When RbSmS2 (R-3m, No. 166) is calculated with r2SCAN, the unit cell volume (hexagonal axes) is 344.5 Å³, the number of atoms in the cell is 12 and the volume per atom is 28.71 Å³.